MACE-MPA-0 (machine-learned potential) run on PtNi2CuAl4 [P4mm] finished: conventional cell volume = 103.0 Å³, number of formula units Z = 1
PET-OMat-S (machine-learned potential) run on Au3In5Sn3Sb (gold indium tin antimonide) [Amm2] finished: conventional cell volume = 656.1 Å³, number of formula units Z = 2